First-principles data

formula; space group; case; theory; remark; substitution energy E_sub [eV]
Zn3Cu2Nb; No. 123; Li-on-Zn substitution (14-fold site), 1/12 substitution; r²SCAN+SOC; doubtful: it includes the strain energy of another functional's geometry; 0.1
Al2CuRh; No. 225; Sn-on-Al substitution, 1/16 substitution; GGA-PBEsol; -; 1.4
SnAu4Sr; No. 216; K-on-Sr substitution, 1/4 substitution; MS-B86bl; doubtful; 2.0
FrCdCl3; Pm-3m; In substituting for Cd, 1 in 8; PET-MAD-S 1.6+D3(BJ) (machine-learned potential); -; 0.7
CdI2-type HfTe2; -; Pd-on-Hf substitution, 1/9 substitution; rVV10; -; 2.1
Cr4TaTi; No. 216; Zr-on-Ti substitution, 1/4 substitution; GGA-PBEsol; -; 0.4
SmAu2Si2; I4/mmm; Ca substituting for Sm, 1 in 5; r²SCAN; -; 0.5
Zr5Te6; P-3m1; Nb substituting for Zr (site 1 of 4), 1 in 15; AM05; doubtful: it includes the strain energy of another functional's geometry; 1.6
ZrGe; No. 62; Sb-on-Ge substitution, 1/16 substitution; r²SCAN; -; 1.1
Sr2Pd5Au5; Pmmm; In substituting for Au (12-fold site), 1 in 10; GGA-PBEsol; -; -0.5
IrTiP; No. 157; S-on-P substitution (9-fold site), 1/9 substitution; PET-OMAD-S (machine-learned potential); -; 0.8
CdAs2; I4122; Na substituting for Cd, 1 in 8; MACE-MPA-0 (machine-learned potential); -; -0.6
Ge2N2O; No. 8; Sn-on-Ge substitution, 1/12 substitution; PET-OMat-S (machine-learned potential); -; 1.1
NiCoSi; No. 62; Mg-on-Co substitution, 1/8 substitution; LDA; doubtful: it includes the strain energy of another functional's geometry; 0.7
TaHfK2O6; No. 225; Cs-on-K substitution, 1/8 substitution; r²SCAN+SOC; -; 1.2
sodalite-type Al6Ca4O13; -; Ni-on-Al substitution, 1/12 substitution; r²SCAN; -; 6.7
GeGa2O4; No. 40; Cd-on-Ga substitution, 1/12 substitution; r²SCAN; -; 2.7
GeBi2Te4; No. 166; Hg-on-Bi substitution, 1/8 substitution; LDA; doubtful: it includes the strain energy of another functional's geometry; 0.8
SnAg6Sb; No. 123; In-on-Sn substitution, 1/4 substitution; BEEF-vdW; doubtful: it includes the strain energy of another functional's geometry; 0.0
V2Ti2GeSi; No. 99; Zr-on-vanadium substitution, 1/8 substitution; GGA-PBEsol; -; 0.8
NiMnN2; No. 122; Zn-on-Ni substitution, 1/8 substitution; optB88-vdW; doubtful: it includes the strain energy of another functional's geometry; 0.2
Hf3Zr2TiN6; P-3m1; O substituting for N (site 2 of 3), 1 in 24; GGA-PBEsol; -; -1.2
Cd4SSe3; Pmn21; Sb substituting for Se (site 1 of 2), 1 in 12; GGA-PBEsol; -; 2.3
Sb4Te3; C2/m; I substituting for Te (site 2 of 3), 1 in 18; PET-OMAD-S+D3(BJ) (machine-learned potential); -; -0.3